We ran DFT (r2SCAN) on Ca<sub>8</sub>Ga<sub>8</sub>O<sub>19</sub> in Cm and found that its calculated band gap is 3.35 eV.